At the diffusion Monte Carlo level, oldhamite (calcium sulfide) (on the r2SCAN structure) shows a cohesive energy per atom of 4.80 eV per atom. As measured, it has a cohesive energy of 228 kcal/mol, or 4.94 eV per atom (298 K).
According to AFQMC, Mg2Si (magnesium silicide) [Fm-3m, cubic] (on the r2SCAN structure) has a cohesive energy per atom of 2.83 eV per atom.